| compound | space group | method | result |
|---|---|---|---|
| CaCoBN | P4/nmm | r²SCAN | mean Bader basin volume (Ca) 11.5 Å³; mean Bader basin volume (Co) 12.6 Å³; mean Bader basin volume (B) 6.9 Å³; mean Bader basin volume (N) 16.1 Å³ |
| trigonal LaSc2P3 | P-3m1 | r²SCAN | mean Bader basin volume (La) 21.1 Å³; mean Bader basin volume (Sc) 11.0 Å³; mean Bader basin volume (P) 28.9 Å³ |